Calculated properties

BLYP predicts that ZnCdHg3STe4 (Cm) has a cell volume V of 714.5 Å³ and a number of formula units Z of 2.
r2SCAN predicts that cubic Au1 Ge1 La1 Sr1 (F-43m, no. 216) has a cell volume V (16 atoms) of 436.2 Å³.
r2SCAN gives tetragonal Al4 Ca3 Sc3 Y2 (P4/mmm, no. 123) a cell volume V (12 atoms) of 315.8 Å³.
PBEsol predicts that hexagonal Al1 I3 O9 (P6<sub>3</sub>, no. 173) has a cell volume V of 357.0 Å³ and a number of formula units Z of 2.
r2SCAN+U predicts that NiTi(PO4)2 (P21/m) has a cell volume V (Z = 2) of 274.1 Å³.
PBEsol predicts that monoclinic Ba1 P1 Zn1 (C2/m, no. 12) has a cell volume V (Z = 4) of 315.8 Å³.
r2SCAN gives tetragonal iridium disulfide (P4<sub>2</sub>/mnm, no. 136) a cell volume V of 105.5 Å³ and a number of formula units Z of 2.
PBE+D3(BJ) predicts that Te (C2/m) has a cell volume V (6 atoms) of 188.3 Å³.
r2SCAN gives Nb2WMo (P4/mmm) a cell volume V (4 atoms) of 67.01 Å³.
PET-OMat-S (machine-learned potential) gives IrAgPtNiAl4 (Amm2) a cell volume V of 456.8 Å³ and a number of formula units Z of 4.
r2SCAN+rVV10 gives triclinic Cu2 F1 P1 (P-1, no. 2) a cell volume V of 1032 Å³, a number of atoms in the cell of 80 and a volume per atom of 12.90 Å³.
PW91 gives trigonal magnesium antimonide (P-3m1, no. 164) a cell volume V (5 atoms) of 135.1 Å³.
LDA predicts that tetragonal Cd2 Ge1 La1 Sn1 (I4mm, no. 107) has a cell volume V of 236.8 Å³ and a number of atoms in the cell of 10.
PET-OMAD-S+D3(BJ) (machine-learned potential) predicts that orthorhombic aluminum oxyiodide (Pmmn, no. 59) has a cell volume V of 108.3 Å³ and a number of formula units Z of 2.
PBEsol gives trigonal Br2 Cl1 Na3 (P-3m1, no. 164) a cell volume V (6 atoms) of 147.9 Å³.
vdW-DF-cx predicts that rhombohedral As3 Se2 (R-3m, no. 166) has a cell volume V (hexagonal axes, 15 atoms) of 323.1 Å³.
rev-vdW-DF2 gives rhombohedral tin carbide (R3m, no. 160) a cell volume V (hexagonal axes, Z = 6) of 208.7 Å³.
r2SCAN gives rhombohedral Li3 P4 Y3 (R-3m, no. 166) a cell volume V (hexagonal axes) of 564.3 Å³ and a number of atoms in the cell of 30.
PBE gives tetragonal As1 Lu1 Zr1 (P4/nmm, no. 129) a cell volume V of 129.1 Å³ and a number of atoms in the cell of 6.
r2SCAN+rVV10 predicts that Tl2SnCl2F2 (I4/mmm) has a cell volume V of 345.7 Å³, a number of atoms in the cell of 14 and a volume per atom of 24.69 Å³.
MACE-MPA-0 (machine-learned potential) gives rock-salt lithium chloride (Fm-3m, no. 225) a cell volume V of 139.3 Å³ and a number of formula units Z of 4.
r2SCAN gives A15 Ta<sub>3</sub>Si (Pm-3n, no. 223) a cell volume V of 132.5 Å³, a number of atoms in the cell of 8 and a volume per atom of 16.56 Å³.
PBEsol gives tetragonal N4 Nb1 Zr4 (I4/m, no. 87) a cell volume V of 229.1 Å³, a number of atoms in the cell of 18 and a volume per atom of 12.73 Å³.
r2SCAN gives RbAgSe (P63/mmc) a cell volume V (Z = 2) of 178.3 Å³.